DFT results

At the DFT-r2SCAN level, Sc2Pt2Ge3 [#63] shows an average QTAIM atomic volume of Sc of 11.8 Å^3, an average QTAIM atomic volume of Pt of 21.1 Å^3 and an average QTAIM atomic volume of Ge of 19.2 Å^3.
According to DFT-HSE06, PdPTe [#60] has a computed E_gap of 0.9 eV.
According to r2SCAN+rVV10, beta-Tl2UO2(TeO3)2 has an average partial charge on thallium by Bader partitioning of 0.80 e, an average partial charge on uranium by Bader partitioning of 3.05 e, an average partial charge on tellurium by Bader partitioning of 2.34 e and an average partial charge on oxygen by Bader partitioning of -1.17 e.
According to DFT-r2SCAN, LaTi2Ga2 [#139] (on the lattice of LaSc2Ga2) has a frequency of the lowest Γ-point optical mode (negative values denote imaginary frequencies) of 98.56 1/cm.
According to DFT-r2SCAN, TaNiRuPt [#47] has a Re(ε) at 633 nm of 12 and an absorptive part ε2 of the complex permittivity for 633 nm light of 42.
At the DFT-r2SCAN level, Sc3Fe7B2 [#166] shows an elastic shear modulus of 89 GPa and a Young's modulus (Y) of 222 GPa.
According to r2SCAN+rVV10, C8H10Ag2N6O4S [#15] has an EFG tensor eigenvalue Vzz for Ag of -10.3 ×10²¹ V/m², an asymmetry parameter of the electric field gradient at Ag of 0.73, an EFG tensor eigenvalue Vzz for S of -0.40 ×10²¹ V/m², an asymmetry parameter of the electric field gradient at S of 0.36, a S quadrupolar coupling constant CQ (absolute value) of 0.664 MHz and a highest S NQR frequency of 0.339 MHz.
According to DFT-r2SCAN, Mn2GaCr3Se8 [R-3m] has an average phonon frequency of the Mn atoms of 167 1/cm, an average phonon frequency of the Ga atoms of 138 1/cm, an average phonon frequency of the Cr atoms of 223 1/cm and an average phonon frequency of the Se atoms of 154 1/cm.
At the DFT-PBEsol level, a (110)-oriented surface of Heusler MnRh2Al (6.3 Å film) shows a net spin moment of 1.0 μ_B/atom.
At the DFT-r2SCAN level, the (10-10) surface of RbAu5 [P6/mmm] (ending in Au over 2 Au) shows a work function of 5.1 eV.
At the r2SCAN with spin–orbit coupling level, K2SiAs2 [Ibam] shows an intrinsic conductivity normalised by the relaxation time τ at 900 K of 0.0026 ×10¹⁸ per Ω m s.
At the DFT-r2SCAN level, MgHfCu2 [P4/mmm] shows a reflectance trough wavelength of 400 nm and a dip reflectance of 35 %.
According to r2SCAN+rVV10, CuInO(AsO4) [#2] has a ρ of 5.71 g cm⁻³, an E_compound − E_competing phases of 55 meV per atom and a cohesive energy Ec of 4.41 eV per atom.
At the r2SCAN+rVV10 level, Cs2GeSi [#15] shows an elastic shear modulus of 6 GPa and a Young's modulus (Y) of 16 GPa.
At the r2SCAN+U+rVV10 level, AgCrI4 [#12] shows a formation energy of -0.4 eV per atom.
At the r2SCAN with spin–orbit coupling level, Tc2P3 [#12] (remark: The undoped crystal's own electrons and holes change the coefficient by 10 μV/K or more up to 10²¹ per cm³ at 300 K, up to 10²¹ at 600 K and up to 10²¹ at 900 K, and the second set's often at heavier doping and lower temperature too. Those values hang on the overlap, and on giving electrons and holes the same relaxation time. r2SCAN can close a real gap. HSE06 gives these bands no gap) shows an undoped Seebeck coefficient along the third-best conducting direction at 300 K of 12 μV K⁻¹, an undoped Seebeck coefficient along the third-best conducting direction at 600 K of 20 μV K⁻¹ and an undoped Seebeck coefficient along the third-best conducting direction at 900 K of 26 μV K⁻¹.
According to DFT-r2SCAN, a (101)-oriented surface of SrCoGa4 [#51] (outermost layer half a layer of Ga, subsurface Sr) has a direction-averaged surface stress (tensile positive) of 0.8 N/m.
At the r2SCAN with HSE06 band edges level, antisite Hf on the Y sublattice in Y2Hf2O5Se2 [#139] (in the growth that favours it most) (remark: further charges may be stable) shows a defect formation energy E^f for a mid-gap Fermi level of 0.99 eV.
At the DFT-r2SCAN level, TaRu7 [P-6m2] shows a 1D u_rms(Ta) at 0 K of 0.028 angstrom and a 1D u_rms(Ru) at 0 K of 0.031 angstrom.
At the PET-MAD-S 1.6 (machine-learned potential) level, CsHgBiF6 [#149] shows a stiffness matrix element C44 of 8.75 GPa, a ν (Hill average) of 0.395, a polycrystalline longitudinal sound velocity of 2.350 km s⁻¹, a transverse wave speed cT in a polycrystalline solid of 0.978 km s⁻¹ and a ΘD (elastic) of 115.2 K.
According to r2SCAN with HSE06 band edges, a Eu-on-Cu substitution in Cu2TiTe3 [#12] (site 4i at 0.29 0 0.57) (remark: further charges may be stable) has a (+/0) charge transition level above the VBM of 0.38 eV and a donor ionization energy (+/0) of 0.02 eV.
According to r2SCAN+rVV10, P21/m TaSe3(001) on Pca21 ZrO2(110) (remark: this method failed a lab check: work of separation) has a W_sep of 0.526 J m-2.
At the DFT-r2SCAN level, BaNi2Ge [Pmmn] shows a mean atomic volume of 20 Å³/atom.
According to r2SCAN+U, Fe3Ge2O8 [#64] has a maximum magnetic moment on an individual atom of 3.99 μB, a magnetization of 0.00 T and an energy of the lowest non-ferromagnetic order relative to the ferromagnetic state of -8 meV per magnetic atom.